First-principles data

Crystal; Space group; System; Functional; Remark; Result
RbHgRu₂O₈; C2/m; -; r2SCAN meta-GGA; -; "electron density of states mass 9.3 m_e; effective density of conduction states at 300 K 7.1e+20 per cm³; distance to the next conduction band of its spin 0.18 eV; hole mass 4.4 m_e; hole density of states mass 4.9 m_e; effective density of valence states at 300 K 2.7e+20 per cm³"
FeCoPt₂; I4/mmm; -; r2SCAN meta-GGA; -; "colour CIELAB (L*) 83; colour CIELAB (a*) -2; colour CIELAB (b*) -1; colour CIELAB (C*) 2"
tetragonal CuGaSe₂(110) on top of cubic AlP(110); -; -; r²SCAN+rVV10 with HSE06 band edges; -; valence offset (film less substrate) 0.67 eV
SrCa₂Ga₄; Immm; +2.4% (001) biaxial strain; HSE06 hybrid DFT; -; volume 28 Å³ per atom
MgPtTeO₆; P-31c; at 300 kelvin; r2SCAN meta-GGA; -; "lattice thermal conductivity 17 W/(m K); isotopically pure lattice thermal conductivity 18 W/(m K); lattice thermal conductivity in 100 nm grains 10 W/(m K); lattice thermal diffusivity 6.6 mm²/s; isochoric heat capacity 2.61 MJ/(m³ K); heat capacity weighted anharmonic linewidth percent of frequency 0.90"
Cs3Bi2Br6Cl3; P-3m1; -; r²SCAN+rVV10; -; "electrons per atom (filled shells, Cs 5p) 6.0; band centre from the valence band top (filled shells, Cs 5p) -7.05 eV; electrons per atom (filled shells, Bi 6s) 2.0; band centre from the valence band top (filled shells, Bi 6s) -9.37 eV; electrons per atom (filled shells, Bi 6p) 2.0; electrons per atom (filled shells, Br 4p) 5.5"
Mn₅Cr₃O₁₆; Cm; -; r²SCAN+U; -; "bulk over shear modulus 1.69; longitudinal sound speed 7.51 km/s; transverse sound speed 4.32 km/s; mean sound speed 4.80 km/s; Debye temperature 658 K; minimum lattice thermal conductivity 1.9 W/(m K)"
LaNi2B2C; I4/mmm; -; r2SCAN meta-GGA; -; "highest mode slope 5.8 cm-1/GPa; highest mode Gruneisen parameter 0.81; least Gruneisen parameter of modes from 50 cm-1 0.81; bulk modulus 173 GPa"
CaSi₂O₅; P-1; -; r²SCAN, quasi-harmonic to first order; -; "mean linear thermal expansion at 300 K by r2SCAN 8.3 10⁻⁶/K; mean linear thermal expansion from 300 to 1000 K by r2SCAN 9.9 10⁻⁶/K; mean Grüneisen parameter at 300 K by r2SCAN 1.13; thermal pressure coefficient at 300 K by r2SCAN 2.88 MPa/K"
HfTi₃Pd₂; P4mm; -; r2SCAN meta-GGA; -; volume 17 Å³ per atom
baddeleyite (zirconia); -; complex of calcium on the zirconium site and calcium on the zirconium site; HSE06 hybrid DFT; the host may rearrange around Ca_Zr–Ca_Zr(-1); net spin moment (charge -1) 1 μB
LiScO₂ (lithium scandate); I4₁/amd; native lithium interstitial; r²SCAN with HSE06 band edges; further charges may be stable; "unpaired electrons (charge +1) 0.00; unpaired electrons (charge 0) 1"
MoCo₂Rh; Cmcm; -; r2SCAN meta-GGA; -; "elastic constant (C11) 377 GPa; elastic constant (C12) 196 GPa; elastic constant (C13) 162 GPa; elastic constant (C22) 428 GPa; elastic constant (C23) 117 GPa; elastic constant (C33) 450 GPa"
CsV₆Sb₆; C2/m; -; r²SCAN+rVV10; -; net moment 0.0 μB per atom
Zr₂FeCu; Fm-3m; -; r²SCAN + spin-orbit coupling; -; "orbital moments (spins along a, Zr) -0.012 μB; orbital moments (spins along a, Fe) 0.027 μB; orbital moments (spins along a, Cu) 0.005 μB"
BaRh4B4; P42/n; -; r2SCAN meta-GGA; -; "plasma frequency 2.92 eV; rms Fermi velocity 2.78 ×10⁵ m/s; resistivity times mean free path 18.0 ×10⁻¹⁶ Ω m²; lowest plasma frequency 1.99 eV; highest plasma frequency 4.20 eV; resistivity times mean free path along best axis 9.93 ×10⁻¹⁶ Ω m²"
Cr₃BO₆; Pnma; -; r²SCAN+U; -; "rms displacement at 298 K (O, a) 0.061 Å; rms displacement at 298 K (O, b) 0.063 Å; rms displacement at 298 K (O, c) 0.062 Å"
Rb3NiO2; -; (100) film, about 9 Å thick; r2SCAN meta-GGA; -; work function 1.9 eV
CuS₂ (copper disulfide); Pa-3; -; r²SCAN with the coupling to phonons; -; Sommerfeld coefficient γ in r2SCAN 5.19 mJ/(mol K²)
Hg₃S₂Te; Imm2; -; Stillinger-Weber (force field); -; lowest optical phonon at the zone centre (negative if imaginary) 52.67 cm⁻¹
TaRuAl; Imma; -; r²SCAN+rVV10; -; density of states within about 0.2 eV of the Fermi level 1.012 states/eV per atom
Li₃Y₃USe₈; R-3m; -; r²SCAN+rVV10; -; "nearest neighbours (Li–Se) 2.83 Å; nearest neighbours (U–Se) 2.84 Å; nearest neighbours (Y–Se) 2.85 Å"
CaMgAu₂Ga; I-4m2; -; r2SCAN meta-GGA; -; "interband ε2 (0.5 eV) 103; interband ε2 (0.75 eV) 46; interband ε2 (1 eV) 28; interband ε2 (1.25 eV) 25; interband ε2 (1.5 eV) 23; interband ε2 (2 eV) 8.8"
tetragonal CuInSe₂(110) on top of tetragonal InGaP₂(112) [zincblende (110)], fit 2; -; -; r²SCAN+rVV10 with dielectric-dependent hybrid r²SCAN band edges; not checked against measurements; "valence offset (film less substrate) 0.18 eV; conduction offset (film less substrate) -0.94 eV"
tetragonal yttrium niobate; -; native oxygen interstitial; r²SCAN with HSE06 band edges; -; "unpaired electrons (charge +2) 0.00; unpaired electrons (charge +1) 1; unpaired electrons (charge 0) 0.00; unpaired electrons (charge -2) 0.00"
CaMg₅P₄; P-3m1; -; HSE06 hybrid DFT; -; volume 20 Å³ per atom
Cs₂RbTlI₄; P2/m; -; r²SCAN+rVV10; -; distance to the next valence band 0.43 eV
CdGeO3 ilmenite; R-3; at 300 K; r2SCAN meta-GGA; -; "frequency below which heat is carried (50%) 59 cm-1; frequency below which heat is carried (90%) 183 cm-1"
Zn₃S₂Te; I-4m2; +3.6% biaxial (001) strain at constant perpendicular cell length; r²SCANh; -; calculated band gap 2.0 eV
La₂Pd₃Si; Pmm2; -; r2SCAN meta-GGA; -; "shear modulus 20.3 GPa; Young's modulus 56.6 GPa; Poisson ratio 0.39; density 7.76 g/cm³; hydrostatic bulk modulus 83.0 GPa; universal anisotropy index 0.80"
CaAu₂Ga₃; C2/m; -; r2SCAN meta-GGA; -; "interband ε2 (3 eV) 11; interband ε2 (5 eV) 4.7"
Ga₄SnO₇; Pmn2₁; native tin interstitial; HSE06 hybrid DFT; further charges may be stable; "transition level above valence band (+4/+2) 0.99 eV; transition level below conduction band (+4/+2) 2.91 eV; transition level above valence band (+2/0) 2.85 eV; transition level below conduction band (+2/0) 1.05 eV"